Calculated properties

| Compound | Space group | Case | Functional | Remark | Result |
|---|---|---|---|---|---|
| CdSnP₁₄ | Pnma | - | r²SCAN | - | energy above the hull (EAH) 0.0 meV/atom; crystal binding energy relative to isolated atoms 3.31 eV atom⁻¹; ρ 3.06 g/cc; formation energy with SOC -0.079 eV atom⁻¹ |
| Cs₅PS₄Cl₂ | Amm2 | - | r²SCAN+rVV10 | - | main component V_zz of the EFG tensor at P 0.35 ×10²¹ V/m²; asymmetry parameter of the electric field gradient at P 0.39; main component V_zz of the EFG tensor at Cl -1.45 ×10²¹ V/m²; asymmetry parameter of the electric field gradient at Cl 0.24; Cl quadrupolar coupling magnitude 2.86 MHz; Cl NQR frequency ν_NQR (highest line) 1.44 MHz |
| La3AgAl3Ge2 | P-62m | (10-10) surface, 18.9 Å film | r²SCAN+SOC | - | work function Φ 2.36 eV |
| Sr3As2 | P-3m1 | - | PET-MAD-S 1.6 (machine-learned potential) | doubtful: it relaxed to a cell whose proportions differ from the given one's by over 8% | Hill-averaged shear modulus G_H 14.94 GPa; VRH Young's modulus 38.60 GPa; c11 66.77 GPa; c12 29.80 GPa; c13 29.69 GPa; c33 25.47 GPa |
| Cr2RhTe6 | P-31m | - | r²SCAN+rVV10 | - | G 14.7 GPa; elastic modulus 39.6 GPa; Poisson ratio 0.34; ρ 7.05 g/cc; bulk modulus of elasticity 40.7 GPa; universal anisotropy index A^U 1.1 |
| Dy₂Te₄O₁₁ | C2/c | - | r²SCAN | - | ⟨q_Bader⟩(Dy) 2.29 e; ⟨q_Bader⟩(Te) 2.36 e; ⟨q_Bader⟩(O) -1.27 e |
| K₅CuO₂(O₂) | Cccm | - | r²SCAN+U | - | formation enthalpy -1.15 eV atom⁻¹ |
| ordered InP₀.₈Sb₀.₂ | Cm | - | Hartree-Fock | - | volume 28.4 Å³/atom |
| CoAlSi | P21/m | - | HSE06 | - | min. optical phonon freq. at Γ (imag. as negative) 187.5 1/cm |
| Sc2AgZn16 | R3m | - | r²SCAN | - | volume 15.1 Å³/atom |
| Pt3In7 | Im-3m | In 3d core level, reference: indium, in space group 139 | r²SCAN | - | BE relative to E_F 443.85 eV; chemical shift of the core level -0.05 eV; initial-state contribution to the core-level shift -0.13 eV; core-level shift due to final-state effects 0.08 eV |
| BaZn₂Si₂O₇ | Cmcm | - | r²SCAN | - | Zn quadrupolar coupling magnitude 3.39 MHz; Zn NQR frequency ν_NQR (highest line) 0.919 MHz; main component V_zz of the EFG tensor at Si 3.11 ×10²¹ V/m²; asymmetry parameter of the electric field gradient at Si 0.59 |